DFT results

Formula	Symmetry	Method	Result
RbFrAt$_2$O$_6$	Pm	r2SCAN shifted to the HSE06 gap	refractive index along the c axis at 589 nm 2.14; refractive index along the a axis at 589 nm 2.25; index of refraction along b at a wavelength of 589 nm 2.28
ordered Cs$_{0.5}$Li$_{0.5}$PbBr$_3$	R3	r2SCAN+rVV10 shifted to the HSE06 gap	ordinary refractive index at 589 nm 2.15; refractive index along the c axis at 589 nm 2.18
Tl2AgAlCl6	P-3m1	r2SCAN+rVV10 shifted to the HSE06 gap	ordinary refractive index at 589 nm 1.95; refractive index along the c axis at 589 nm 1.96
InVO4	I41/amd	r2SCAN shifted to the HSE06 gap	ordinary refractive index at 589 nm 2.13; refractive index along the c axis at 589 nm 2.29
Mn$_2$PbI$_6$	C2/m	r2SCAN+U+rVV10 shifted to the HSE06 gap	n(589 nm) at 30° from the a axis 2.34; index of refraction along b at a wavelength of 589 nm 2.41; refractive index at 589 nm at 42° to the c axis 2.48
Sr2YCu2NiO7	Ima2	r2SCAN+U shifted to the HSE06 gap	refractive index along the a axis at 589 nm 2.88; index of refraction along b at a wavelength of 589 nm 2.89; refractive index along the c axis at 589 nm 2.88
SrNpP$_2$O$_8$	Cmce	r2SCAN shifted to the HSE06 gap	refractive index along the a axis at 589 nm 1.78; index of refraction along b at a wavelength of 589 nm 1.75; refractive index along the c axis at 589 nm 1.80
Tm$_2$BaSe$_4$	Pnma	r2SCAN+rVV10 shifted to the HSE06 gap	refractive index along the a axis at 589 nm 2.61; index of refraction along b at a wavelength of 589 nm 2.68; refractive index along the c axis at 589 nm 2.66
LaTeO$_4$Cl	C2/m	r2SCAN shifted to the HSE06 gap	index of refraction along b at a wavelength of 589 nm 1.77; refractive index at 589 nm at 5° to the c axis 1.87; refractive index n for 589 nm light polarised nearly normal to the b–c plane 1.90
C$_{30}$H$_{22}$Co$_2$N$_4$O$_{10}$	P$\bar{1}$	r2SCAN+rVV10 shifted to the HSE06 gap	n(589 nm) at 43° from the a axis 1.59; refractive index n at 43° from [010] (λ = 589 nm) 1.94; refractive index at 589 nm at 40° to the c axis 2.10
CdDyRbBr$_6$	P$\bar{3}$1c	r2SCAN+rVV10 shifted to the HSE06 gap	ordinary refractive index at 589 nm 1.83; refractive index along the c axis at 589 nm 1.81
C$_{24}$H$_{22}$CuN$_4$O$_8$	P$\bar{1}$	r2SCAN+rVV10 shifted to the HSE06 gap	n(589 nm) at 30° from the a axis 1.60; refractive index at 589 nm at 43° to the c axis 1.73; refractive index n at 40° from [010] (λ = 589 nm) 1.86